crystal & symmetry & system & method & workfunction [eV] \\
\hline
HfTi2Pt4Sb4 & I-42m & (110) surface, ending in Pt over Ti2Sb2 & r2SCAN & 4.29 \\
UIrGa$_{5}$ & P4/mmm & (001) surface, terminated by 2 Ga, with Ir beneath & r2SCAN & 3.97 \\